* InAlSb2 (R3m), temperature: 600, bands: hse06, carriers: holes, doping: 19: AMSET without the carriers' screening of phonons (r2SCAN's bands fitted to HSE06's, with spin-orbit coupling) Seebeck coefficient calculated with AMSET at 600 K and a hole concentration of 10¹⁹ cm⁻³ 291 μV K⁻¹, maximum p-type power factor at 600 K from AMSET 26.1 μW/(cm K²), doping-optimised p-type AMSET power factor along the most favourable axis at 600 K 29.6 μW/(cm K²), p-type power factor anisotropy at 600 K (AMSET, best-axis peak over worst-axis value at the same doping) 1.5, peak p-type ZT at 600 K with an assumed lattice thermal conductivity 0.76